Calculated properties

CuAgSr2O4 [#123]
functional: r2SCAN
remark: metallic, and in good metals electrons carry most of the heat
Pugh ratio (K/G): 1.88
longitudinal elastic wave velocity (v_l): 5.60 km/s
S-wave velocity V_S: 3.13 km/s
average speed of sound: 3.48 km/s
Debye temperature (Θ_D): 430 K
lower limit of lattice thermal conductivity: 1.1 W/m·K

AuPdNb2 [#65]
functional: r2SCAN
remark: metallic, and in good metals electrons carry most of the heat
Pugh ratio (K/G): 2.40
longitudinal elastic wave velocity (v_l): 5.06 km/s
S-wave velocity V_S: 2.62 km/s
average speed of sound: 2.93 km/s
Debye temperature (Θ_D): 342 K
lower limit of lattice thermal conductivity: 0.88 W/m·K

Cr2C [#162]
functional: r2SCAN
remark: metallic, and in good metals electrons carry most of the heat
Pugh ratio (K/G): 1.28
longitudinal elastic wave velocity (v_l): 7.23 km/s
S-wave velocity V_S: 4.48 km/s
average speed of sound: 4.94 km/s
Debye temperature (Θ_D): 673 K
lower limit of lattice thermal conductivity: 1.9 W/m·K

Pd2S3 [#63]
functional: r2SCAN+rVV10
Pugh ratio (K/G): 2.04
longitudinal elastic wave velocity (v_l): 3.52 km/s
S-wave velocity V_S: 1.92 km/s
average speed of sound: 2.14 km/s
Debye temperature (Θ_D): 235 K
lower limit of lattice thermal conductivity: 0.56 W/m·K

SrGe2O5 [Cmce]
functional: r2SCAN
Pugh ratio (K/G): 1.86
longitudinal elastic wave velocity (v_l): 6.11 km/s
S-wave velocity V_S: 3.42 km/s
average speed of sound: 3.81 km/s
Debye temperature (Θ_D): 503 K
lower limit of lattice thermal conductivity: 1.4 W/m·K

Pd2CaSi2 [#129]
functional: r2SCAN
remark: metallic, and in good metals electrons carry most of the heat
Pugh ratio (K/G): 2.95
longitudinal elastic wave velocity (v_l): 5.30 km/s
S-wave velocity V_S: 2.56 km/s
average speed of sound: 2.88 km/s
Debye temperature (Θ_D): 330 K
lower limit of lattice thermal conductivity: 0.86 W/m·K

U3O8 [Cmcm]
functional: r2SCAN+U
Pugh ratio (K/G): 2.61
longitudinal elastic wave velocity (v_l): 5.32 km/s
S-wave velocity V_S: 2.68 km/s
average speed of sound: 3.00 km/s
Debye temperature (Θ_D): 359 K
lower limit of lattice thermal conductivity: 0.96 W/m·K

Ir6YGe3Si [#187]
functional: r2SCAN
remark: metallic, and in good metals electrons carry most of the heat
Pugh ratio (K/G): 2.31
longitudinal elastic wave velocity (v_l): 5.10 km/s
S-wave velocity V_S: 2.67 km/s
average speed of sound: 2.99 km/s
Debye temperature (Θ_D): 358 K
lower limit of lattice thermal conductivity: 0.94 W/m·K

PtAu3Zn8 [Fmmm]
functional: r2SCAN
remark: metallic, and in good metals electrons carry most of the heat
Pugh ratio (K/G): 5.81
longitudinal elastic wave velocity (v_l): 2.92 km/s
S-wave velocity V_S: 1.09 km/s
average speed of sound: 1.24 km/s
Debye temperature (Θ_D): 143 K
lower limit of lattice thermal conductivity: 0.43 W/m·K

FeS2O6 [P-1]
functional: r2SCAN+U
Pugh ratio (K/G): 1.77
longitudinal elastic wave velocity (v_l): 4.65 km/s
S-wave velocity V_S: 2.64 km/s
average speed of sound: 2.93 km/s
Debye temperature (Θ_D): 359 K
lower limit of lattice thermal conductivity: 0.93 W/m·K

AlTi5Ge3 [#193]
functional: r2SCAN
remark: metallic, and in good metals electrons carry most of the heat
Pugh ratio (K/G): 1.61
longitudinal elastic wave velocity (v_l): 6.58 km/s
S-wave velocity V_S: 3.84 km/s
average speed of sound: 4.26 km/s
Debye temperature (Θ_D): 507 K
lower limit of lattice thermal conductivity: 1.3 W/m·K

InSr3N3 [#176]
functional: r2SCAN
Pugh ratio (K/G): 1.61
longitudinal elastic wave velocity (v_l): 5.04 km/s
S-wave velocity V_S: 2.94 km/s
average speed of sound: 3.26 km/s
Debye temperature (Θ_D): 355 K
lower limit of lattice thermal conductivity: 0.81 W/m·K

In2Se5 [#9]
functional: r2SCAN+rVV10
Pugh ratio (K/G): 2.10
longitudinal elastic wave velocity (v_l): 2.54 km/s
S-wave velocity V_S: 1.37 km/s
average speed of sound: 1.53 km/s
Debye temperature (Θ_D): 150 K
lower limit of lattice thermal conductivity: 0.32 W/m·K

BiCuHfS4 [Imma]
functional: r2SCAN
Pugh ratio (K/G): 2.08
longitudinal elastic wave velocity (v_l): 4.29 km/s
S-wave velocity V_S: 2.32 km/s
average speed of sound: 2.59 km/s
Debye temperature (Θ_D): 275 K
lower limit of lattice thermal conductivity: 0.63 W/m·K

ZnTa4Ge [#124]
functional: r2SCAN
remark: metallic, and in good metals electrons carry most of the heat
Pugh ratio (K/G): 1.65
longitudinal elastic wave velocity (v_l): 5.11 km/s
S-wave velocity V_S: 2.96 km/s
average speed of sound: 3.28 km/s
Debye temperature (Θ_D): 383 K
lower limit of lattice thermal conductivity: 0.94 W/m·K

Ba3AgZn2 [P4/mmm]
functional: r2SCAN
remark: metallic, and in good metals electrons carry most of the heat
Pugh ratio (K/G): 1.67
longitudinal elastic wave velocity (v_l): 2.82 km/s
S-wave velocity V_S: 1.63 km/s
average speed of sound: 1.81 km/s
Debye temperature (Θ_D): 166 K
lower limit of lattice thermal conductivity: 0.32 W/m·K

Ga5As3S3 [#25]
functional: r2SCAN
Pugh ratio (K/G): 1.68
longitudinal elastic wave velocity (v_l): 4.56 km/s
S-wave velocity V_S: 2.63 km/s
average speed of sound: 2.92 km/s
Debye temperature (Θ_D): 306 K
lower limit of lattice thermal conductivity: 0.68 W/m·K

SnInLa2 [#38]
functional: r2SCAN
remark: metallic, and in good metals electrons carry most of the heat
Pugh ratio (K/G): 1.80
longitudinal elastic wave velocity (v_l): 3.82 km/s
S-wave velocity V_S: 2.16 km/s
average speed of sound: 2.40 km/s
Debye temperature (Θ_D): 224 K
lower limit of lattice thermal conductivity: 0.44 W/m·K

beta-BiB3O6 [#14]
functional: r2SCAN
Pugh ratio (K/G): 1.88
longitudinal elastic wave velocity (v_l): 5.51 km/s
S-wave velocity V_S: 3.07 km/s
average speed of sound: 3.42 km/s
Debye temperature (Θ_D): 467 K
lower limit of lattice thermal conductivity: 1.4 W/m·K

Cs2Cu2P6O18·8H2O [P-1]
functional: r2SCAN
Pugh ratio (K/G): 1.78
longitudinal elastic wave velocity (v_l): 3.86 km/s
S-wave velocity V_S: 2.19 km/s
average speed of sound: 2.44 km/s
Debye temperature (Θ_D): 322 K
lower limit of lattice thermal conductivity: 0.90 W/m·K

PtNi2Ge [#123]
functional: r2SCAN
remark: metallic, and in good metals electrons carry most of the heat
Pugh ratio (K/G): 2.54
longitudinal elastic wave velocity (v_l): 5.11 km/s
S-wave velocity V_S: 2.60 km/s
average speed of sound: 2.91 km/s
Debye temperature (Θ_D): 374 K
lower limit of lattice thermal conductivity: 1.1 W/m·K

Na2Ni(SO4)2·4H2O [P21/c]
functional: r2SCAN+U
Pugh ratio (K/G): 1.75
longitudinal elastic wave velocity (v_l): 5.28 km/s
S-wave velocity V_S: 3.01 km/s
average speed of sound: 3.34 km/s
Debye temperature (Θ_D): 467 K
lower limit of lattice thermal conductivity: 1.4 W/m·K

MgCa3S4 [#123]
functional: r2SCAN
Pugh ratio (K/G): 1.43
longitudinal elastic wave velocity (v_l): 6.91 km/s
S-wave velocity V_S: 4.15 km/s
average speed of sound: 4.60 km/s
Debye temperature (Θ_D): 489 K
lower limit of lattice thermal conductivity: 1.1 W/m·K

K3VMo3O13·2H2O [#12]
functional: r2SCAN
Pugh ratio (K/G): 1.97
longitudinal elastic wave velocity (v_l): 3.89 km/s
S-wave velocity V_S: 2.14 km/s
average speed of sound: 2.39 km/s
Debye temperature (Θ_D): 301 K
lower limit of lattice thermal conductivity: 0.82 W/m·K